Computed values

When Mn<sub>2</sub>RhIn (F-43m) is calculated with PET-OMat-S (machine-learned potential) (remark: not the ground state), the volume of the unit cell is 250.0 Å³ and the number of atoms in the cell is 16.
We ran GGA-PBEsol on Ca<sub>2</sub>LaAg<sub>2</sub>Al<sub>7</sub> (R-3m) and found that its volume of the unit cell (hexagonal axes) is 725.1 Å³ and its number of formula units Z is 3.